DFT results

## ZnFe₂AsO₄ [C2/c]
r²SCAN+U results
Zn 3d projected DOS at the Fermi level (states/eV per Zn atom): 0.00
Fe 3d projected DOS at the Fermi level (states/eV per Fe atom): 0.004
As 4s projected DOS at the Fermi level (states/eV per As atom): 0.018
As 4p projected DOS at the Fermi level (states/eV per As atom): 0.14
O 2p projected DOS at the Fermi level (states/eV per O atom): 0.011

## Ba₂NiC₂ [P-3m1]
r²SCAN results
Ba 5d projected DOS at the Fermi level (states/eV per Ba atom): 0.61
Ni 3d projected DOS at the Fermi level (states/eV per Ni atom): 0.26
C 2p projected DOS at the Fermi level (states/eV per C atom): 0.23